{"compound": "chalcopyrite MgSiP2", "space_group": "I-42d", "system": "interstitial P", "method": "r2SCAN with HSE06 band edges", "unpaired-spin count for q = +3": 0.00, "unpaired-spin count for q = +1": 0.00, "unpaired-spin count for q = 0": 1, "unpaired-spin count for q = -1": 0.00}
{"compound": "In2Ge2O7 (indium digermanate)", "space_group": "No. 227", "system": "germanium-site vacancy", "method": "r2SCAN with HSE06 band edges", "unpaired-spin count for q = +3": 3, "unpaired-spin count for q = +2": 0.00, "unpaired-spin count for q = 0": 0.00, "unpaired-spin count for q = -2": 0.00, "unpaired-spin count for q = -4": 0.00}
{"compound": "2H-tin(IV) sulfide", "space_group": "No. 164", "system": "tin-site aluminum", "method": "r2SCAN+rVV10 with HSE06 band edges", "unpaired-spin count for q = +1": 0.00, "unpaired-spin count for q = 0": 1, "unpaired-spin count for q = -1": 0.00}
{"compound": "Ca3BN3", "space_group": "No. 123", "system": "calcium-site iron, Wyckoff position 1a (0, 0, 0)", "method": "r2SCAN with HSE06 band edges", "unpaired-spin count for q = +1": 3, "unpaired-spin count for q = 0": 4}
{"compound": "wurtzite-stannite copper cadmium germanium sulfide", "system": "copper-site chromium", "method": "r2SCAN with HSE06 band edges", "unpaired-spin count for q = +1": 4, "unpaired-spin count for q = 0": 5}
{"compound": "tetragonal PbTiO3", "space_group": "P4mm", "system": "interstitial Fe", "method": "r2SCAN with HSE06 band edges", "remark": "further charges may be stable", "unpaired-spin count for q = +4": 4, "unpaired-spin count for q = +3": 3, "unpaired-spin count for q = +2": 2, "unpaired-spin count for q = +1": 1, "unpaired-spin count for q = 0": 0.00}
{"compound": "Cs3LiTi7O16", "space_group": "P1", "system": "interstitial O", "method": "r2SCAN with HSE06 band edges", "unpaired-spin count for q = +2": 2, "unpaired-spin count for q = +1": 1, "unpaired-spin count for q = 0": 0.00, "unpaired-spin count for q = -2": 0.00}
{"compound": "PdLaSbO6", "space_group": "No. 149", "system": "palladium-site vacancy", "method": "r2SCAN with HSE06 band edges", "remark": "further charges may be stable", "unpaired-spin count for q = +1": 1, "unpaired-spin count for q = 0": 0.00, "unpaired-spin count for q = -1": 1, "unpaired-spin count for q = -2": 0.00, "unpaired-spin count for q = -4": 0.00}
{"compound": "nordenskiöldine (CaSnB2O6)", "system": "oxygen self-interstitial", "method": "r2SCAN with HSE06 band edges", "remark": "further charges may be stable", "unpaired-spin count for q = +1": 1, "unpaired-spin count for q = 0": 0.00, "unpaired-spin count for q = -1": 1, "unpaired-spin count for q = -2": 0.00}
{"compound": "SnMgAg2S4", "space_group": "No. 111", "system": "tin-site vacancy", "method": "r2SCAN with HSE06 band edges", "remark": "further charges may be stable", "unpaired-spin count for q = +2": 0.00, "unpaired-spin count for q = +1": 1, "unpaired-spin count for q = 0": 0.00, "unpaired-spin count for q = -2": 0.00}
{"compound": "wurtzite gallium(III) arsenide", "system": "arsenic antisite on the gallium site", "method": "r2SCAN with HSE06 band edges", "remark": "further charges may be stable", "unpaired-spin count for q = +2": 0.00, "unpaired-spin count for q = +1": 1, "unpaired-spin count for q = 0": 0.00}
{"compound": "MgCu2SiTe3S", "space_group": "No. 8", "system": "sulfur-site vacancy", "method": "r2SCAN+rVV10 with HSE06 band edges", "unpaired-spin count for q = 0": 0.00, "unpaired-spin count for q = -1": 1, "unpaired-spin count for q = -2": 0.00}
{"compound": "ordered Cd0.2Zn0.8Se0.8S0.2", "space_group": "No. 44", "system": "cadmium-site lithium", "method": "r2SCAN with HSE06 band edges", "remark": "further charges may be stable", "unpaired-spin count for q = 0": 1, "unpaired-spin count for q = -1": 0.00}
{"compound": "perovskite strontium tin oxide", "space_group": "No. 62", "system": "tin-site vacancy", "method": "r2SCAN with HSE06 band edges", "unpaired-spin count for q = -3": 1, "unpaired-spin count for q = -4": 0.00}
{"compound": "GaPSeS3", "space_group": "P1", "system": "N on S's site, site 1a at 0.36 0.86 0.26", "method": "r2SCAN with HSE06 band edges", "remark": "further charges may be stable", "unpaired-spin count for q = 0": 1, "unpaired-spin count for q = -1": 0.00}
{"compound": "BiI3", "space_group": "P-31m", "system": "Mg on Bi's site", "method": "r2SCAN+rVV10 with HSE06 band edges", "remark": "further charges may be stable", "unpaired-spin count for q = 0": 1, "unpaired-spin count for q = -1": 0.00}
{"compound": "BeGeN2", "space_group": "No. 33", "system": "nitrogen antisite on the germanium site", "method": "r2SCAN with HSE06 band edges", "unpaired-spin count for q = +1": 0.00, "unpaired-spin count for q = 0": 1, "unpaired-spin count for q = -1": 0.00, "unpaired-spin count for q = -2": 1, "unpaired-spin count for q = -3": 0.00}
{"compound": "PtZnSr3O6", "space_group": "No. 167", "system": "oxygen-site nitrogen", "method": "r2SCAN with HSE06 band edges", "unpaired-spin count for q = +1": 2, "unpaired-spin count for q = 0": 1, "unpaired-spin count for q = -1": 0.00}
{"compound": "MgCa2O3", "space_group": "No. 164", "system": "calcium-site europium", "method": "r2SCAN with HSE06 band edges", "unpaired-spin count for q = +2": 5, "unpaired-spin count for q = +1": 6, "unpaired-spin count for q = 0": 7}
{"compound": "stannite Cu2CdGeSe4", "space_group": "I-42m", "system": "Cu on Ge's site", "method": "r2SCAN with HSE06 band edges", "remark": "further charges may be stable", "unpaired-spin count for q = 0": 3}
{"compound": "ScI3 (scandium triiodide)", "space_group": "No. 148", "system": "scandium-site magnesium", "method": "r2SCAN+rVV10 with HSE06 band edges", "remark": "further charges may be stable", "unpaired-spin count for q = 0": 1, "unpaired-spin count for q = -1": 0.00}
{"compound": "In2GeS4", "space_group": "No. 62", "system": "germanium-site manganese", "method": "r2SCAN with HSE06 band edges", "unpaired-spin count for q = 0": 5}
{"compound": "wurtzite cadmium(II) sulfide", "space_group": "No. 186", "system": "sulfur-site phosphorus", "method": "r2SCAN+rVV10 with HSE06 band edges", "remark": "further charges may be stable", "unpaired-spin count for q = +3": 0.00, "unpaired-spin count for q = 0": 1, "unpaired-spin count for q = -1": 0.00}
{"compound": "wurtzite indium(III) antimonide", "system": "antimony antisite on the indium site", "method": "r2SCAN+rVV10 with HSE06 band edges", "unpaired-spin count for q = +2": 0.00, "unpaired-spin count for q = +1": 1, "unpaired-spin count for q = 0": 0.00}